DD-r²SCANH gives Sn3TeSe5 in R3 (+1.5% biaxial strain in the (0001) plane, other dimensions held) a computed Eg (direct) of 1.192 eV.

DFT-PBEsol predicts that Rb2P2SO5 in Imm2 has a computed Eg (direct) of 3.970 eV.

B3PW91 predicts that K2NiF4-type calcium orthosilicate (+1.6% uniaxial strain along [110]) has a computed Eg (direct) of 7.219 eV.

HSE06+D3(BJ) gives C10H12N2 in P21/c (at 2 GPa) a computed Eg (direct) of 4.839 eV and a hole effective mass mh* harmonically averaged over directions of 1.463 m_e.